{"formula": "HgAg3", "sg": "Pm-3m", "xc": "PET-OMAD-S (machine-learned potential)", "unit cell volume [Å³]": 70.01, "number of atoms in the cell": 4, "volume per atom [Å³]": 17.50}
{"formula": "SnMo3S2Se4Te2", "sg": "No. 156", "xc": "rev-vdW-DF2", "unit cell volume [Å³]": 263.3, "number of formula units Z": 1}
{"formula": "Na2Li3InO4", "sg": "No. 5", "xc": "PBEsol", "cell volume (20 atoms) [Å³]": 247.1}
{"formula": "Co2Zr2TaN5", "sg": "No. 164", "xc": "r2SCAN", "unit-cell volume [Å³]": 115.9, "number of atoms in the cell": 10}
{"formula": "Ta4AsP7", "sg": "No. 1", "xc": "MACE-MPA-0 (machine-learned potential)", "cell volume [Å³]": 195.0, "number of formula units Z": 1, "volume per atom [Å³]": 16.25}
{"formula": "BaSrZr2O6", "sg": "No. 123", "xc": "rigid-ion Morse (force field)", "cell volume V [Å³]": 145.8, "number of atoms in the cell": 10}
{"formula": "CeMnNi4", "sg": "F-43m", "xc": "r2SCAN", "unit cell volume (Z = 4) [Å³]": 330.5, "volume per atom [Å³]": 13.77}
{"formula": "C10Br8", "sg": "No. 14", "xc": "SevenNet-0+D3(BJ) (machine-learned potential)", "cell volume (36 atoms) [Å³]": 774.1}
{"formula": "HgMg4S5", "sg": "No. 82", "xc": "HSE06", "volume of the unit cell [Å³]": 464.7, "number of formula units Z": 2}
{"formula": "fluorite ceric oxide", "xc": "LDA+U", "volume of the conventional unit cell (Z = 4) [Å³]": 158.1}
{"formula": "C15 TaCo2", "xc": "PBEsol", "cell volume (24 atoms) [Å³]": 293.2}
{"formula": "MgVO3", "sg": "No. 63", "xc": "MACE-MPA-0 (machine-learned potential)", "unit cell volume (Z = 4) [Å³]": 292.1, "volume per atom [Å³]": 14.60}
{"formula": "Pd7CuAu", "sg": "Cm", "xc": "r2SCAN+SOC", "volume of the conventional unit cell [Å³]": 267.0, "number of atoms in the cell": 18}
{"formula": "Li2TaNbSe6", "sg": "No. 83", "xc": "PET-OMat-S (machine-learned potential)", "cell volume [Å³]": 234.8, "number of formula units Z": 1}
{"formula": "Pt5Se6Te4", "sg": "No. 156", "xc": "HSE06+D3(BJ)", "volume of the conventional unit cell [Å³]": 307.9, "number of formula units Z": 1}
{"formula": "C12H22ClNO4", "sg": "No. 4", "xc": "r2SCAN+rVV10", "volume of the conventional unit cell [Å³]": 647.2, "number of atoms in the cell": 80}